Calculated properties

| crystal | space group | method | result |
|---|---|---|---|
| TiF2Br2 | Cmmm | DFT-LDA | unit cell volume 228.2 Å³; number of formula units Z 2 |
| CdIr2Sn2 | P-3m1 | OFR2 | unit cell volume (5 atoms) 96.00 Å³ |
| Mo6SnPt | Pm-3 | DFT (r2SCAN) | unit-cell volume 128.2 Å³; number of atoms in the cell 8; volume per atom 16.02 Å³ |
| Ga4AlN2As3 | R3m | DFT (PBEsol) | unit cell volume (hexagonal axes) 529.4 Å³; number of atoms in the cell 30 |